Computed values

Crystal	Space group	Method	Result
hexagonal Ca3Ir(CN)3	P63/m	DFT (r2SCAN)	field gradient Vzz (Ca) 2.19 ×10²¹ V/m²; field gradient's asymmetry (Ca) 0.50; quadrupole coupling size (Ca) 2.16 MHz; highest NQR line (Ca) 0.450 MHz
tetragonal SrPt2InGe	P4/nmm	DFT (r2SCAN)	field gradient Vzz (Sr) 2.55 ×10²¹ V/m²; field gradient's asymmetry (Sr) 0.00; quadrupole coupling size (Sr) 18.8 MHz; highest NQR line (Sr) 3.14 MHz; field gradient Vzz (In) -5.17 ×10²¹ V/m²; field gradient's asymmetry (In) 0.00